DFT results

Calculations on monoclinic LiCu2As2 (#12) with DFT-r2SCAN yield a unit cell volume (Z = 2) of 164.0 Å³. Calculations on orthorhombic PtPdSi2 (#26) with MACE-MPA-0 (machine-learned potential) yield a unit cell volume (8 atoms) of 119.9 Å³.